First-principles data

Crystal & Symmetry & Theory & Remark & Result \\
\hline
NaLuRhSb & F-43m & PET-MAD-S 1.6 (machine-learned potential) & - & cell volume 305.5 Å³; number of atoms in the cell 16 \\
rhombohedral LiY$_{3}$MgAs$_{4}$ & R3m & r2SCAN+rVV10 & - & cell volume (hexagonal axes, 27 atoms) 613.7 Å³ \\
tetragonal Ti$_{2}$Pd$_{2}$Ag & P4/mbm & MACE-MPA-0 (machine-learned potential) & - & cell volume (10 atoms) 165.9 Å³ \\
Ni2Pd6Te & Immm & DFT (r2SCAN) & - & cell volume 269.1 Å³; number of atoms in the cell 18; volume per atom 14.95 Å³ \\
HfNbNO3 & P21 & PET-OMat-S (machine-learned potential) & - & cell volume (Z = 2) 138.1 Å³ \\
rhombohedral CdScAsS & R3m & DFT-PBEsol & doubtful: it relaxed to a cell whose proportions differ from the given one's by over 8% & cell volume (hexagonal axes, Z = 3) 313.7 Å³ \\
orthorhombic NdWN$_{3}$ & Pca2$_{1}$ & DFT (r2SCAN) & - & cell volume (Z = 8) 506.0 Å³ \\
orthorhombic Li$_{3}$Al$_{3}$Se$_{4}$S$_{2}$ & Pna2$_{1}$ & r2SCANh & - & cell volume (48 atoms) 1056 Å³; volume per atom 22.01 Å³ \\